Simulation summary

Task: estimate the DFT-PBEsol result for monoclinic Ge$_2$BiSbTe$_6$ (space group Cm).
Answer: volume of the unit cell 585.6 Å³, number of formula units Z 2 and volume per atom 29.28 Å³

Task: estimate the rSCAN result for tetragonal GaCuSe$_2$ (space group P4$_2$/m).
Answer: volume of the unit cell (Z = 2) 220.8 Å³